We ran r2SCAN+rVV10 on orthorhombic BaPO₃F in #62 and found that its unit cell volume is 354.5 Å³ and its number of formula units Z is 4.

When wurtzite GaN is calculated with RPBE, the unit cell volume (4 atoms) is 48.90 Å³ and the volume per atom is 12.23 Å³.

When monoclinic HfTi₃O₈ in #12 is calculated with PET-MAD-S 1.6 (machine-learned potential), the unit cell volume is 262.3 Å³, the number of formula units Z is 2 and the volume per atom is 10.93 Å³.

When monoclinic CdMn₂Br₆ in #12 is calculated with r2SCAN+U+rVV10, the cell volume (18 atoms) is 497.0 Å³ and the volume per atom is 27.61 Å³.

We ran DFT-r2SCAN on trigonal Ga₅AlP₅As in #156 and found that its unit-cell volume is 248.4 Å³ and its number of formula units Z is 1.

We ran r2SCAN+rVV10 on orthorhombic GdHSe₂ in #36 and found that its unit cell volume is 426.9 Å³ and its number of formula units Z is 4.

When tetragonal MnFeAl₄ in #123 is calculated with SevenNet-l3i5 (machine-learned potential), the volume of the conventional unit cell is 77.84 Å³, the number of formula units Z is 1 and the volume per atom is 12.97 Å³.

When monoclinic PtCo₃Ge₂Si₂ in #6 is calculated with DFT-PBEsol, the unit cell volume (Z = 1) is 103.3 Å³.

We ran OFR2 on KSrTi2O6 in P4/mmm and found that its volume of the conventional unit cell (Z = 1) is 119.3 Å³.

When hexagonal Hf₄AuZnC₂ in #187 is calculated with DFT-r2SCAN, the unit cell volume is 130.6 Å³ and the number of formula units Z is 1.

When monoclinic SrVF₅ in #15 is calculated with PBE+U, the conventional cell volume is 471.2 Å³, the number of formula units Z is 4 and the volume per atom is 16.83 Å³.

We ran DFT (LDA) on FePd6Cu in P4/mmm and found that its unit cell volume (8 atoms) is 107.8 Å³.